Computed values

- monoclinic CsWCl6 in C2/c, No. 15: r2SCAN+U+rVV10 Néel point 2.1 K, TMF 3.0 K, ΘCW -0.85 K, bandwidth of the spin-wave dispersion 3.0 meV, spin-wave velocity along the fastest direction 0.90 km s⁻¹, lowest spin-wave speed c_min 0.49 km s⁻¹ [measured: CsWCl6 (phase not stated): Néel temperature 105 K]
- tetragonal Pt6GaGe in I-42m, No. 121, +0.8% biaxial strain in the (001) plane: HSE06 atomic volume 15.1 Å^3/atom
- monoclinic Sn6As2TeS3 in C2/m, No. 12: r2SCAN+rVV10 reflectance (λ = 450 nm) 57 %, reflectance (λ = 550 nm) 57 %, reflectance (λ = 633 nm) 59 %, reflectance (λ = 650 nm) 59 %
- orthorhombic TaFeCoPt in Pmmm, No. 47: r2SCAN magnitude of the spin contribution to the tantalum magnetic moment in the presence of SOC 0.44 μ_B, magnitude of the spin contribution to the iron magnetic moment in the presence of SOC 2.32 μ_B, magnitude of the spin contribution to the cobalt magnetic moment in the presence of SOC 0.55 μ_B, total spin moment (SOC included) 1.97 μB per formula unit
- Ta3NbMo4 in P4/mmm, V substituting for Nb, 1 in 4: r2SCAN+SOC density of states within about 0.4 eV of the Fermi energy 0.713 states/eV per atom
- hexagonal YScPt4Al2 in P-6m2, No. 187, point defect Ge_Al, 1 in 8: SCAN+rVV10 density of states within about 0.4 eV of the Fermi energy 0.463 states/eV per atom
- PdPtSn2S8 in P-1, +3.6% biaxial strain in the (100) plane: HSE06+D3(BJ) softest optical mode frequency at q = 0 (negative if unstable) 76.27 1/cm
- monoclinic Rb2Mn(HPO4)(H2PO4)F2 in P21, No. 4: r2SCAN+U saturation magnetisation μ_0M_s 0.21 T
- tetragonal Al3PAs2 in I-4m2, No. 119, -2% biaxial strain in the (001) plane: PBEsol+D3 E(ε) − E(0) 6.416 meV per atom, average in-plane stress (tensile positive) -2.402 GPa
- Pm-3m NiAl(110) on P42/mnm TaO2(100): r2SCAN+rVV10 ideal work of separation (W_sep) 1.35 J m-2, shortest distance across the interface 1.85 angstrom, contact potential difference (CPD) 0.51 eV
- rhombohedral Ca3GeBr8 in R-3m, No. 166: r2SCAN with spin–orbit coupling r2SCAN Eg w/ SOC 3.49 eV
- orthorhombic LaCuZn2Al in Imm2, No. 44: r2SCAN main component Vzz of the EFG tensor at La 6.83 ×10²¹ V/m², η of the EFG at La 0.08, abs(CQ) for La 34.0 MHz, maximum lanthanum nuclear quadrupole resonance (NQR) frequency 7.28 MHz, main component Vzz of the EFG tensor at Cu 0.62 ×10²¹ V/m², η of the EFG at Cu 0.14
- amorphous Hf81Y12Ti7 oxide: r2SCAN (remark: a learned potential made the glass) DC dielectric constant 18.565
- orthorhombic Yb4Ge3Si in Pmm2, No. 25: r2SCAN atomic volume 22.7 Å^3/atom
- orthorhombic La3As2O in Immm, No. 71: r2SCAN (remark: without LO-TO splitting) maximum zone-center phonon frequency (no LO-TO splitting) 216 1/cm
- trigonal AgMnCrCl6 in P-31c, No. 163: r2SCAN+U shifted to the HSE06 gap direct absorption edge (α = 1 μm⁻¹) 2.94 eV, theoretical optical absorption onset relative to Eg 0.14 eV, direct absorption edge (α = 10 μm⁻¹) 3.13 eV, direct absorption coefficient at 589 nm 0.00 per μm, ideal solar cell efficiency η (thickness L = 0.5 μm, direct absorption) 5.2 %